Computed values

formula	space group	functional	vib. entropy (50 K) [J/(mol K)]	vib. entropy (100 K) [J/(mol K)]	vib. entropy (200 K) [J/(mol K)]	vib. entropy (298 K) [J/(mol K)]	vib. entropy (600 K) [J/(mol K)]	vib. entropy (1000 K) [J/(mol K)]
Ag₃NSeO₃	R3c	r2SCAN	49.6	107.2	189.6	249.6	372.8	470.4
Ba4LuRe2O12	R-3m	r2SCAN	49	158	344	486	783	1016
Y₃CuSiSe₇	P6₃	r2SCAN	52	158	322	431	634	785
Na₃ErCl₆	P2₁/c	r2SCAN+rVV10	56	149	289	382	551	678
Tl₂TiCl₆	Fm-3m	r2SCAN+rVV10	94.5	184.5	309.6	391.5	543.6	657.0
Sr₂Al₂SiO₇	P2₁	r2SCAN	13	52	137	210	379	521
CoGaAlO₄	P4₁22	r2SCAN+U	2.8	17.5	61.6	105.0	205.8	290.5
YbZn₂P₂	P-3m1	r2SCAN	18.5	57.0	121.0	165.5	249.0	312.0
chalcopyrite CuAlTe₂	-	r2SCAN+rVV10	22.8	58.4	112.0	148.0	215.6	266.0
LaEr₃S₆	P2₁/m	r2SCAN	35	107	233	322	489	615
Rb₂MnF₅	P4/mmm	r2SCAN+U	40.8	100.8	194.4	260.8	390.4	490.4
GeSbF₅	P1	r2SCAN+rVV10	33.6	81.9	161.7	219.8	332.5	420.0